First-principles data

Calculations on Ba2Ga3InMg4 [P-4m2, no. 115] with DFT (r2SCAN) yield a reflectance (450 nm) of 52 %, a reflectance (550 nm) of 48 %, a reflectance (633 nm) of 46 % and a reflectance (650 nm) of 45 %.
With hybrid DFT (HSE06), we obtain for F on O's site in Y4Si2O7S3 [I41/amd] (site 16h at 0 0.02 0.17) a transition level above valence band (+1/-1) of 3.37 eV and a transition level below conduction band (+1/-1) of 0.17 eV.
Calculations on Sc3SiSe2 [C2/c] with r2SCAN+rVV10 yield a volume of 20.3 Å³ per atom.
Calculations on an O vacancy in Al2SiO5 glass (avg. over sites, E_F = 0 at the VBM, O2 molecule reference) with hybrid DFT (HSE06) (remark: this method failed its lab check; a learned potential made the glass; HSE06 spreads holes too much in silica) yield a formation energy (charge +2) of -1.45 eV, a formation energy (charge +1) of 2.73 eV, a formation energy (charge 0) of 5.36 eV, a formation energy (charge -1) of 10.79 eV and a formation energy (charge -2) of 16.00 eV.
With r2SCAN shifted to the HSE06 gap, we obtain for CeK2Na2O4 [C2/m, no. 12] a refractive index at 589 nm (at 26° from c) of 1.75, a refractive index at 589 nm (along b) of 1.83 and a refractive index at 589 nm (at 63° from a) of 1.90.
With vdW-DF-cx, we obtain for Al2BeO4 [Pnma, no. 62] a calculated band gap of 6.36 eV. In experiments on it, the band gap is 9.0 eV (approximate value).
With DFT (r2SCAN), we obtain for ScMg2Au4Al [R-3m] a states at the Fermi level per eV per atom of its element (Sc 3d) of 1.18, a states at the Fermi level per eV per atom of its element (Au 5d) of 0.067 and a states at the Fermi level per eV per atom of its element (Al 3p) of 0.33.
Calculations on NbRu3Ti4 [Pmmm, no. 47] with DFT (r2SCAN) yield a states at the Fermi level of 0.72 per eV per atom.
Calculations on CoIrNiTa [I-4m2, no. 119] (in the unit cell of TaIrPtNi) with DFT (r2SCAN) yield a lowest optical phonon at the zone centre (negative if imaginary) of 86.35 cm⁻¹.
Calculations on BrI7Sc3 [P3m1, no. 156] with r2SCAN+rVV10 yield a magnetisation of 0.030 T and a spin polarisation at Fermi level of 100 %.
Calculations on Ba vacancy in Ba4Nb2O9 [P63/m] (site 4f at 1/3 2/3 0.14) with hybrid DFT (HSE06) yield a transition level above valence band (+2/0) of 0.98 eV, a transition level below conduction band (+2/0) of 4.18 eV, a transition level above valence band (0/-2) of 1.50 eV and a transition level below conduction band (0/-2) of 3.66 eV.
With r2SCAN + SOC, we obtain for AsCd4KP2 [R-3m, no. 166] a valence spin splitting of 0.00 meV, a valence spin splitting coefficient α of 0.00 eV Å, a conduction spin splitting of 0.00 meV and a conduction spin splitting coefficient α of 0.00 eV Å.
Calculations on hexagonal ScAl3C3 (10-10) deposited on rhombohedral MoS2 (0001) with r2SCAN+rVV10 with HSE06 band edges yield a valence offset (film less substrate) of 1.13 eV and a conduction offset (film less substrate) of 0.45 eV.
Calculations on ITe2W [Pmmn, no. 59] with r2SCAN+rVV10 yield a states at the Fermi level per eV per atom of its element (W 5d) of 0.30, a states at the Fermi level per eV per atom of its element (Te 5s) of 0.003, a states at the Fermi level per eV per atom of its element (Te 5p) of 0.23 and a states at the Fermi level per eV per atom of its element (I 5p) of 0.61.
With WC, we obtain for InN5Sc2Y2 [Immm, no. 71] a calculated band gap of 0.55 eV.
With DFT (r2SCAN), we obtain for ErPtIn [P-62m] an interband ε2 (0.5 eV) of 36, an interband ε2 (0.75 eV) of 24, an interband ε2 (1 eV) of 24, an interband ε2 (1.25 eV) of 20, an interband ε2 (1.5 eV) of 20 and an interband ε2 (2 eV) of 17.
Calculations on CrS3Sb [P21/m, no. 11] with r2SCAN+rVV10 yield a mean Bader basin volume (Cr) of 10.2 Å³, a mean Bader basin volume (Sb) of 19.8 Å³ and a mean Bader basin volume (S) of 25.4 Å³.
With r2SCAN + SOC, we obtain for FeHf4P [P4/mcc, no. 124] a magnetic anisotropy constant of -5.12 MJ/m³, a magnetic anisotropy energy of -3.5 meV per magnetic atom and a spin magnetisation of 0.10 T.
With DFT (PBEsol), we obtain for Ba3O2P2Se6 [P-3m1, no. 164] (+1.5% biaxial strain parallel to (0001), zero out-of-plane strain) an energy relative to the unstrained cell of 2.210 meV/atom and a mean in-plane stress, positive in tension of 0.844 GPa.
Calculations on Hg3N4Ti6 [P63/mmc, no. 194] with DFT (PBEsol) yield a net magnetic moment of 0.00 μB per atom.
Calculations on Mn3Si [Fm-3m, no. 225] with DFT (r2SCAN) yield a magnetisation of 0.26 T and a spin polarisation at Fermi level of 100 %.
Calculations on holes in zincblende SZn with HSE06 + SOC yield a Seebeck coefficient at 600 K (doping 1e+18 per cm³) of 678 μV/K, a Seebeck coefficient at 600 K (doping 1e+19 per cm³) of 480 μV/K, a Seebeck coefficient at 600 K (doping 1e+20 per cm³) of 286 μV/K and a Seebeck coefficient at 600 K (doping 1e+21 per cm³) of 117 μV/K.
With DFT (r2SCAN), we obtain for Ge on Al's site next to Ti on Al's site in wurtzite AlN [P63mc] a transition level above valence band (+2/+1) of 2.57 eV, a transition level above valence band (+1/-1) of 3.78 eV and a transition level above valence band (-1/-2) of 4.80 eV.
Calculations on AlLuO3 [Pmc21, no. 26] with vdW-DF-cx yield a calculated smallest direct gap of 4.320 eV.
Calculations on Hf4N3 [I4/mmm] with DFT (r2SCAN) yield a shear modulus of 102 GPa and a Young's modulus of 268 GPa.
Calculations on CoPt8 [I4/mmm, no. 139] with DFT (r2SCAN) yield a rms displacement along one axis at 0 K (Co) of 0.042 Å and a rms displacement along one axis at 0 K (Pt) of 0.028 Å.
With DFT (r2SCAN), we obtain for LiRuPdSi [F-43m] an electrons per atom (filled shells, Ru 4d) of 7.7, a band centre from the Fermi level (filled shells, Ru 4d) of -2.11 eV, an electrons per atom (filled shells, Pd 4d) of 9.3, a band centre from the Fermi level (filled shells, Pd 4d) of -3.95 eV, an electrons per atom (filled shells, Si 3p) of 2.8 and a band centre from the Fermi level (filled shells, Si 3p) of -4.19 eV.
Calculations on Mg at the Al position in chalcopyrite AlAs2Ga [I-42d, no. 122] (Δμ at the growth limit of lowest defect ΔH_f) with r2SCAN with HSE06 band edges (remark: further charges may be stable) yield a formation energy with Fermi level in mid gap of 0.24 eV.
With r2SCAN + SOC, we obtain for n-type carriers in Ba3Ge2Sr [Ibam, no. 72] (remark: The undoped crystal's own electrons and holes change the coefficient by 10 μV/K or more up to 10¹⁸ per cm³ at 300 K, up to 10¹⁹ at 600 K and up to 10²⁰ at 900 K, and the second set's often at heavier doping and lower temperature too. Those values hang on the gap, and on giving electrons and holes the same relaxation time. r2SCAN usually makes a gap too narrow. HSE06 gives these bands a gap of 0.24 eV) a Seebeck coefficient at 900 K (doping 1e+18 per cm³) of -21 μV/K, a Seebeck coefficient at 900 K (doping 1e+19 per cm³) of -56 μV/K, a Seebeck coefficient at 900 K (doping 1e+20 per cm³) of -132 μV/K and a Seebeck coefficient at 900 K (doping 1e+21 per cm³) of -96 μV/K.
With DFT (r2SCAN), we obtain for AsBaFMn [P4/nmm, no. 129] a formation energy of -2.22 eV per atom.
With r2SCAN + SOC, we obtain for CdP2Sn chalcopyrite (remark: The undoped crystal's own electrons and holes change the coefficient by 10 μV/K or more up to 10¹⁸ per cm³ at 900 K, and the second set's often at heavier doping and lower temperature too. Those values hang on the gap, and on giving electrons and holes the same relaxation time. r2SCAN usually makes a gap too narrow. HSE06 gives these bands a gap of 1.24 eV) a undoped Seebeck coefficient (600 K) of -461 μV/K and a undoped Seebeck coefficient (900 K) of -288 μV/K.
Calculations on F on S's site in InS [R3m] (site 3a at 0 0 0.29) with hybrid DFT (HSE06) yield a transition level above valence band (+1/-1) of 1.30 eV and a transition level below conduction band (+1/-1) of 0.35 eV.